Simulation summary

formula; space group; method; result
LaCeTi2O6; Pmn2_1, #31; r2SCAN+U; "electric field gradient Vzz at La -10.2 ×10²¹ V/m²; EFG asymmetry (La) 0.67; La NQCC (absolute value) 51.0 MHz; maximum lanthanum nuclear quadrupole resonance (NQR) frequency 10.4 MHz; electric field gradient Vzz at Ti 6.35 ×10²¹ V/m²; EFG asymmetry (Ti) 0.71"
Ta2CSe2; R-3m, #166; r2SCAN+rVV10; "electric field gradient Vzz at Ta -7.63 ×10²¹ V/m²; EFG asymmetry (Ta) 0.00; Ta NQCC (absolute value) 584 MHz; maximum tantalum nuclear quadrupole resonance (NQR) frequency 125 MHz; electric field gradient Vzz at C 0.06 ×10²¹ V/m²; EFG asymmetry (C) 0.01"
AgBiOSe; Pca2_1, #29; r²SCAN; "electric field gradient Vzz at O -1.35 ×10²¹ V/m²; EFG asymmetry (O) 0.53; O NQCC (absolute value) 0.835 MHz; maximum oxygen nuclear quadrupole resonance (NQR) frequency 0.239 MHz; electric field gradient Vzz at Se 12.4 ×10²¹ V/m²; EFG asymmetry (Se) 0.30"
BaAgFeF7; Cc, #9; r2SCAN+U; "electric field gradient Vzz at Ag -17.0 ×10²¹ V/m²; EFG asymmetry (Ag) 0.08; electric field gradient Vzz at Ba -11.5 ×10²¹ V/m²; EFG asymmetry (Ba) 0.40; Ba NQCC (absolute value) 65.5 MHz; maximum barium nuclear quadrupole resonance (NQR) frequency 33.6 MHz"